Computed values

Within r²SCAN+rVV10, orthorhombic ordered Rb0.5Na0.5NH2 (#62) is found to have a rms displacement along one axis at 0 K (Rb) of 0.056 Å, a rms displacement along one axis at 0 K (Na) of 0.069 Å, a rms displacement along one axis at 0 K (N) of 0.082 Å and a rms displacement along one axis at 0 K (H) of 0.163 Å. Within r²SCAN+D3(BJ), tetragonal InOSc2Ti (#123) is found to have a calculated band gap of 0.00 eV. Within DFT (r2SCAN), tetragonal CGaHfSc2 (#123) is found to have an elastic constant (C11) of 268 GPa, an elastic constant (C12) of 36.9 GPa, an elastic constant (C13) of 45.4 GPa, an elastic constant (C33) of 326 GPa, an elastic constant (C44) of 90.6 GPa and an elastic constant (C66) of 82.1 GPa. tetragonal STa4Zr (#129) was studied in DFT (r2SCAN), where its calculated band gap equals 0.00 eV. Within HSE06+SOC, monoclinic Bi3ScSe6 (#11) is found to have a undoped conductivity over relaxation time (300 K) of 3.1e-05 ×10¹⁸ per Ω m s, a undoped conductivity over relaxation time (600 K) of 0.020 ×10¹⁸ per Ω m s and a undoped conductivity over relaxation time (900 K) of 0.20 ×10¹⁸ per Ω m s. monoclinic C6Hf5Ta (#12) was studied in DFT (r2SCAN), where its volume equals 12.2 Å³/atom. cadmium silicon phosphide chalcopyrite was studied in PBEsol, with the gap widened to HSE06's, where its electronic permittivity with the gap widened to HSE06's equals 9.5 and its static permittivity with the gap widened to HSE06's equals 12.1. Within BLYP, orthorhombic ordered ZnSe0.5Te0.5 (#59) is found to have a density of states within about 0.2 eV of the Fermi level of 0.301 states/eV per atom. orthorhombic NiO4PtZn (#74) was studied in r²SCAN+U, where its quadrupole coupling size (Ni) equals 21.8 MHz and its highest NQR line (Ni) equals 10.9 MHz. cubic CaCuSr3 (#221) was studied in DFT (r2SCAN), where its interband ε2 (0.5 eV) equals 35, its interband ε2 (0.75 eV) equals 34, its interband ε2 (1 eV) equals 25, its interband ε2 (1.25 eV) equals 18, its interband ε2 (1.5 eV) equals 14 and its interband ε2 (2 eV) equals 4.8. the CuAlO2 (10-10) [P63/mmc]/AgBr (100) [Fm-3m] heterointerface was studied in r²SCAN+rVV10 with HSE06 band edges, where its valence offset (film less substrate) equals 0.03 eV and its conduction offset (film less substrate) equals 1.59 eV. tetragonal Ag2CaZn2 (#139) was studied in DFT (r2SCAN), where its interband ε2 (3 eV) equals 2.2 and its interband ε2 (5 eV) equals 4.2. Within DFT (r2SCAN), orthorhombic Al3LaPt (#62) is found to have a volume of 20.2 Å³/atom. Sm3Bi5O12 (P1) was studied in hybrid DFT (HSE06) (remark: 4f levels left out), where its calculated band gap equals 3.58 eV. triclinic Pd13Sn2 (#2) was studied in DFT (r2SCAN), where its electrons per atom (filled shells, Pd 4d) equals 9.3, its band centre from the Fermi level (filled shells, Pd 4d) equals -2.51 eV, its electrons per atom (filled shells, Sn 5s) equals 1.3, its band centre from the Fermi level (filled shells, Sn 5s) equals -8.27 eV, its electrons per atom (filled shells, Sn 5p) equals 2.4 and its band centre from the Fermi level (filled shells, Sn 5p) equals -4.16 eV. Within DFT (r2SCAN), a (0001)-oriented trigonal BaLa4O15Ti4 surface (#158) (remark: may be polar) is found to have a surface energy of 1.14 J/m2. tetragonal HfNbPd (#129) was studied in DFT (r2SCAN), where its width of hyperbolic range equals 0.00 eV and its mean interband ε2 from 800 to 2500 nm equals 42. orthorhombic GaLa2Zn3 (#69) was studied in DFT (r2SCAN), where its unscreened plasma energy of free electrons equals 2.62 eV, its least unscreened plasma energy over polarisations equals 2.37 eV, its lowest plasmon equals 12.32 eV, its plasmonic quality −ε1/ε2 at 633 nm equals 0.18, its sunlight absorbed by an opaque piece equals 43 % and its daylight through a 10 nm film equals 29 %. ZrSiS (P4/nmm) was studied in BEEF-vdW, where its longitudinal speed of sound equals 6.99 km/s, its transverse speed of sound equals 4.22 km/s and its Debye temperature equals 533 K. Within HSE06+SOC, mobile electrons in buetschliite (C2CaK2O6) is found to have a highest power factor over relaxation time (300 K) of 4.4 ×10¹⁰ W/(m K² s), a highest power factor over relaxation time (600 K) of 15 ×10¹⁰ W/(m K² s) and a highest power factor over relaxation time (900 K) of 27 ×10¹⁰ W/(m K² s). Within DFT (r2SCAN), CaMg2Zn2In2 (R-3m) is found to have an electrons per atom (filled shells, Zn 3d) of 10, a band centre from the Fermi level (filled shells, Zn 3d) of -7.62 eV, an electrons per atom (filled shells, In 5s) of 1.6, a band centre from the Fermi level (filled shells, In 5s) of -6.06 eV, an electrons per atom (filled shells, In 5p) of 3.9 and a band centre from the Fermi level (filled shells, In 5p) of -2.29 eV. triclinic InSe3 (#1) was studied in r²SCAN+rVV10 and r²SCAN (remark: signs depend on the cell's orientation), where its piezoelectric stress coefficient (e11) equals 0.14 C/m², its piezoelectric stress coefficient (e12) equals -0.18 C/m², its piezoelectric stress coefficient (e13) equals -0.61 C/m², its piezoelectric stress coefficient (e14) equals -0.19 C/m², its piezoelectric stress coefficient (e15) equals 0.01 C/m² and its piezoelectric stress coefficient (e16) equals 0.01 C/m². cubic C3CsMnN3 (#225) (300 K) was studied in DFT (r2SCAN), where its frequency below which heat is carried (50%) equals 116 cm-1. Within r²SCAN+rVV10, tetragonal Ga4GeSb2Te (#121) (600 K) is found to have a median free path (heat carriers) of 56 nm, a median speed (heat carriers) of 2.1 km/s and a median lifetime (heat carriers) of 22 ps. Within r²SCAN+SOC, tetragonal MoPt2V (#123) is found to have a magnetic anisotropy constant of -2.87 MJ/m³, a magnetic anisotropy energy of -0.53 meV per magnetic atom and a spin magnetisation of 0.08 T. Within r²SCAN+U, monoclinic Al2CoF9 (#12) is found to have a distance to the next valence band of its spin of 0.28 eV. Within DFT (PBEsol), a Ni dopant on a Pd site in orthorhombic Pd2Pt5Y (#55) (sublattice concentration 1/8) is found to have a substitution energy of 0.38 eV. Within DFT (r2SCAN), tetragonal MnN2Pd (#122) (remark: doubtful: the cell's symmetry or starting geometry may have kept it from a lower structure) is found to have a density of states within about 0.2 eV of the Fermi level of 0.777 states/eV per atom. Within r²SCAN+rVV10, LaSb (100) [Fm-3m] on MnF2 (110) [P42/mnm] is found to have a shortest distance across of 2.38 Å and an interface dipole of -0.65 eV. Within r²SCAN+SOC, mobile electrons in double perovskite Ba2LuO6Sb is found to have a Seebeck coefficient at 900 K (doping 1e+18 per cm³) of -514 μV/K, a Seebeck coefficient at 900 K (doping 1e+19 per cm³) of -319 μV/K and a Seebeck coefficient at 900 K (doping 1e+20 per cm³) of -145 μV/K. Within DFT (r2SCAN), tetragonal CaPd9Ti2 (#123) is found to have a wavelength (dip in reflectance) of 480 nm and a reflectance (dip in reflectance) of 54 %. monoclinic AgBaF6Zn (#5) was studied in DFT (r2SCAN), where its mean Bader charge (Ag) equals 1.25 e, its mean Bader charge (Ba) equals 1.76 e, its mean Bader charge (Zn) equals 1.51 e and its mean Bader charge (F) equals -0.76 e.